Computed values

Within DFT-LDA, monoclinic sodium silver fluoride (NaAgF2) in P21/m is found to have a unit cell volume (Z = 2) of 99.47 Å³.
Within MACE-MPA-0 (machine-learned potential), tetragonal WMo intermetallic in P4/nmm is found to have a unit cell volume of 126.9 Å³ and a number of formula units Z of 4.
rhombohedral B6O in R-3m was studied in DFT (r2SCAN), where its cell volume V (hexagonal axes, Z = 6) equals 307.5 Å³.
Within r2SCAN+rVV10, monoclinic lanthanum cadmium arsenide (LaCdAs2) in P21/m is found to have a unit cell volume of 191.4 Å³ and a number of formula units Z of 2.